DFT results

rhombohedral Al$_5$BiSb$_4$(11-26) surface [R3m] by r2SCAN+rVV10 (remark: perhaps lowered by a distortion) → surface energy 0.86 J/m2
monoclinic silver thiophosphate(10-1) surface [Cm] by r2SCAN+rVV10 → surface energy 0.48 J/m2
Ca2PbBr6 [P-31m], (10-10) surface, 12.6 Å film by HSE06 → surface energy 0.30 J/m2
La3ZnIn2 [P4/mmm], (110) surface, 10.6 Å film by BLYP (remark: doubtful: it includes the strain energy of another functional's geometry) → surface energy 0.62 J/m2
β-tantalum oxynitride(100) surface [P2$_1$/c] by r2SCAN+rVV10 → surface energy 1.82 J/m2
orthorhombic Ba$_2$ScInS$_5$(010) surface [Cmc2$_1$], top layer S, then InS by r2SCAN+rVV10 → surface energy 0.59 J/m2
PON [Ima2], (110) surface by r²SCAN → surface energy 1.03 J/m2
tetragonal HfNb$_{12}$O$_{29}$(103) surface [I-4m2] by r²SCAN → surface energy 0.97 J/m2
triclinic K$_2$SiC$_{23}$N(PF$_6$)F$_6$(001) surface [P1] by r2SCAN+rVV10 → surface energy 0.25 J/m2
monoclinic Ag$_2$Te$_2$Se(100) surface [C2/m], film thickness 6.9 Å by vdW-DF2 (remark: doubtful: it includes the strain energy of another functional's geometry) → surface energy 0.36 J/m2
cubic Sc$_3$Zn$_3$N(100) surface [Fd-3m] by r2SCAN+rVV10 → surface energy 2.01 J/m2
hexagonal BaTaSe$_3$(10-10) surface [P6$_3$/mmc], top layer Se, then Ba by r2SCAN+rVV10 → surface energy 0.38 J/m2
monoclinic titanium trisulfide(102) surface [P2$_1$/m] by r2SCAN+D4 → surface energy 0.26 J/m2
rhombohedral ZnAlPS(11-20) surface [R3m], film thickness 13.4 Å by LDA (remark: doubtful: it includes the strain energy of another functional's geometry) → surface energy 0.85 J/m2
tetragonal CaCdHfS$_4$(100) surface [P4$_1$22] by r²SCAN → surface energy 0.63 J/m2
Sr3GaSb3 [P21/c], (110) surface by r2SCAN+rVV10 → surface energy 0.59 J/m2